| Crystal | Space group | System | Theory | Remark | Result |
|---|---|---|---|---|---|
| Sc5Sb4S | I4/mmm, tetragonal | - | DFT (LDA) | - | average DOS within approximately ±0.2 eV of the Fermi level 0.295 states/eV per atom |
| CdMgSi2P4 | I-4, tetragonal | +2.4% biaxial strain in the (001) plane | DFT-PBEsol | - | lowest zone-center optical phonon frequency (negative if imaginary) 84.19 cm^-1 |
| KCs3Br4 | Cmmm, orthorhombic | - | r2SCAN+rVV10 | - | average net Bader charge per Cs atom 0.83 e; average net Bader charge per K atom 0.86 e; average net Bader charge per Br atom -0.84 e |
| NASICON-type BaZr4P6O24 | - | electrons as charge carriers | r2SCAN with spin–orbit coupling | The electrons are so heavy that they may hop rather than move in bands, which the calculation assumes | thermopower at 300 K for a doping level of 1e+18 cm⁻³ -683 μV/K; thermopower at 300 K for a doping level of 1e+19 cm⁻³ -485 μV/K; thermopower at 300 K for a doping level of 1e+20 cm⁻³ -288 μV/K |